First-principles data

We ran AM05 on a neutral Ag antisite on the Y site (site 2 of 2) in Ag1 Pd12 Y3 [#123] (32-atom cell) and found that its D(E) averaged from about 0.4 eV below to about 0.4 eV above EF is 0.790 states/eV per atom.

We ran r²SCAN on As1 Np1 S1 [#11] and found that its worst-axis ρ0λ is 530 ×10⁻¹⁶ Ω m² and its degree of transport spin polarisation is -52 %.

When Ca1 O1 Si1 Sr2 [#123] is calculated with r²SCAN, the average Bader volume of Sr is 19.4 Å³, the average Bader volume of Ca is 15.3 Å³, the average Bader volume of Si is 49.9 Å³ and the average Bader volume of O is 15.7 Å³.

We ran r²SCAN on Y6RuIr5 [Immm] and found that its hyperbolic bandwidth is 0.00 eV and its mean interband ε″ (800–2500 nm) is 49.

When Ga1 Ge3 La2 Zn4 [#115] is calculated with r²SCAN, the shortest Zn–Ge distance is 2.45 Å, the shortest Zn–Ga distance is 2.55 Å and the shortest La–Zn distance is 3.33 Å.

When the Nb4AlC3(0001)/GaAsO4(0001) interface is calculated with r²SCAN+rVV10, the shortest distance across the interface is 1.77 Å and the interface dipole (ID) is -1.21 eV.

We ran HSE06 + spin-orbit coupling on Ga4SbAs3 [P-43m] and found that its electrical conductivity per relaxation time σ/τ of the undoped material at 600 K is 0.0034 ×10¹⁸ per Ω m s and its electrical conductivity per relaxation time σ/τ of the undoped material at 900 K is 0.056 ×10¹⁸ per Ω m s.

When Ba3Sr4O7 [Immm] is calculated with r²SCAN, the Pugh's ratio B/G is 1.79, the longitudinal elastic wave velocity (vl) is 5.13 km/s, the shear wave velocity is 2.90 km/s, the average sound velocity is 3.23 km/s, the TD is 360 K and the κph,min is 0.86 W/m-K.

We ran r²SCAN on In4 O12 Sn3 [#1] (remark: signs depend on the cell's orientation) and found that its bare electronic contribution to r33 is -0.07 pm/V, its bare electronic contribution to r11 is -0.06 pm/V, its bare electronic contribution to r53 is 0.03 pm/V, its bare electronic contribution to r13 is 0.00 pm/V, its bare electronic contribution to r31 is 0.03 pm/V and its bare electronic contribution to r51 is 0.00 pm/V.

We ran r²SCAN on Mg6 Sc1 Zr1 [#123] and found that its Sc 3d partial density of states at the Fermi level per eV per Sc atom is 0.41 and its Zr 4d partial density of states at the Fermi level per eV per Zr atom is 0.61.

We ran GGA-PBEsol on InGa5AlAs7 [R3m] and found that its modulus of rigidity (Hill average) is 39.20 GPa, its E_VRH is 98.37 GPa, its elastic stiffness coefficient c11 is 125.1 GPa, its elastic stiffness coefficient c12 is 39.93 GPa and its elastic stiffness coefficient c13 is 33.56 GPa.

We ran GGA-PBEsol on Mo1 Pd9 Ta2 [#123] (+3.6% biaxial strain in the (001) plane) and found that its strain component in the direction normal to (001) is -4.341 %.

When the (100) surface of La4InTe3 [I4/mmm] (12.8 Å film) is calculated with GGA-PBEsol, the vacuum work function is 3.2 eV.

We ran r²SCAN on Y5Pd2Te [I4/mcm] and found that its imaginary part of the interband dielectric function at 0.5 eV is 69, its imaginary part of the interband dielectric function at 0.75 eV is 46, its imaginary part of the interband dielectric function at 1 eV is 33, its imaginary part of the interband dielectric function at 1.25 eV is 26, its imaginary part of the interband dielectric function at 1.5 eV is 23 and its imaginary part of the interband dielectric function at 2 eV is 12.

When ordered Ba0.5Sr0.5Cu5 [#47] is calculated with r²SCAN, the real relative permittivity (n² − k²) at 633 nm is -7.3 and the imaginary part of the relative permittivity at 633 nm is 9.7.

When O8 Pa3 Pu1 [#221] is calculated with r²SCAN+U, the average Bader volume of Pa is 15.9 Å³, the average Bader volume of Pu is 16.8 Å³ and the average Bader volume of O is 12.3 Å³.

We ran r²SCAN+rVV10 on the ScRh3(110)/rhombohedral LaAlO3(10-14) interface and found that its shortest distance across the interface is 1.99 Å and its interface dipole (ID) is 0.02 eV.

When the (10-10) surface of Ti2Cu3Al [P63/mmc] (8.5 Å film) is calculated with MACE-MPA-0 (machine-learned potential), the surface energy per unit area is 1.7 J m-2.

We ran r²SCAN on RaLa2ZnO5 [I4/mcm] and found that its energy separation between the two highest valence bands is 0.00 eV.

When the Ca1 Nb1 Rh2(110) surface [#123] (8.9 Å film) is calculated with r²SCAN+D3(BJ), the vacuum work function is 3.6 eV.

When Cu1 La3 Pb1 S7 [#173] is calculated with GGA-PBEsol, the average electron effective mass is 0.64 m₀.

When Rb2Cu2GeCl6 [C2/m] is calculated with r²SCAN + spin-orbit coupling, the SOC-induced valence-band spin splitting is 0.00 meV, the VB spin-splitting coefficient α is 0.00 eV Å, the conduction band spin-splitting energy is 0.00 meV and the CB spin-splitting coefficient α is 0.00 eV Å.

We ran GGA-PBEsol on ordered Ni3In0.5Al0.25Ga0.25 [#139] (-1.6% biaxial strain in the (001) plane) and found that its D(E) averaged from about 0.4 eV below to about 0.4 eV above EF is 1.037 states/eV per atom, its spin polarization P close to the Fermi level is -25.12 %, its max. atomic spin moment ms is 0.309 μ_B, its E_strain is 4.055 meV atom⁻¹ and its avg. in-plane stress (+ = tension) is -3.353 GPa.

When the (10-11) surface of BaGa2Ge2 [P-3m1] (13.4 Å film) is calculated with r²SCAN, the surface energy per unit area is 0.4 J m-2.